Simulation summary

monoclinic NpCe₂Tl₂S₆ in No. 12 by r²SCAN+rVV10 -> sizes of spin moments (with spin-orbit coupling, Ce) 0.93 μB, sizes of spin moments (with spin-orbit coupling, Np) 2.84 μB, net spin moment (with spin-orbit coupling) 4.85 μB per formula unit
RbPbNpCl6 in P-31c by r²SCAN+U -> sizes of spin moments (with spin-orbit coupling, Np) 3.58 μB, net spin moment (with spin-orbit coupling) 3.88 μB per formula unit
monoclinic AuMn₂Br₈ in No. 12 by r²SCAN+U+rVV10 -> sizes of spin moments (with spin-orbit coupling, Mn) 4.27 μB, net spin moment (with spin-orbit coupling) 9.01 μB per formula unit
monoclinic UY₂Cs₂Te₆ in No. 12 by r²SCAN+rVV10 -> sizes of spin moments (with spin-orbit coupling, U) 2.02 μB
monoclinic Re₂CoCsO₈ in No. 12 by r²SCAN+U -> sizes of spin moments (with spin-orbit coupling, Co) 1.94 μB, net spin moment (with spin-orbit coupling) 2.00 μB per formula unit
triclinic PuTh₃N₆ in No. 2 by r2SCAN -> sizes of spin moments (with spin-orbit coupling, Pu) 2.06 μB
Gd2W2O7 in I41/a by r²SCAN+U -> sizes of spin moments (with spin-orbit coupling, Gd) 6.83 μB, sizes of spin moments (with spin-orbit coupling, W) 0.95 μB, net spin moment (with spin-orbit coupling) 17.87 μB per formula unit
YbBi2O4I in P4/mmm by r2SCAN -> sizes of spin moments (with spin-orbit coupling, Yb) 0.83 μB
orthorhombic Ta₂MnCaN₄ in No. 63 by r2SCAN -> sizes of spin moments (with spin-orbit coupling, Mn) 2.52 μB
monoclinic PaAcCs₂S₄ in No. 10 by r²SCAN+rVV10 -> sizes of spin moments (with spin-orbit coupling, Pa) 1.14 μB
triclinic Fr₂Np₃O₁₄Te₂ in No. 2 by r²SCAN+U -> sizes of spin moments (with spin-orbit coupling, Np) 0.75 μB
monoclinic Pt₂Co₃Nb₂ in No. 12 by r2SCAN -> sizes of spin moments (with spin-orbit coupling, Nb) 0.23 μB, net spin moment (with spin-orbit coupling) 2.74 μB per formula unit
Mn2SbAs in P-6m2 by r2SCAN -> sizes of spin moments (with spin-orbit coupling, Mn) 3.84 μB, sizes of spin moments (with spin-orbit coupling, Sb) 0.18 μB, sizes of spin moments (with spin-orbit coupling, As) 0.15 μB, net spin moment (with spin-orbit coupling) 7.49 μB per formula unit
monoclinic PdPbCsCl₆ in No. 5 by r²SCAN+rVV10 -> sizes of spin moments (with spin-orbit coupling, Pd) 0.53 μB, net spin moment (with spin-orbit coupling) 1.00 μB per formula unit
cubic SnMn₄Hf in No. 216 by r2SCAN -> sizes of spin moments (with spin-orbit coupling, Mn) 3.13 μB
orthorhombic GaAu₅Mn in No. 63 by r2SCAN -> sizes of spin moments (with spin-orbit coupling, Mn) 4.24 μB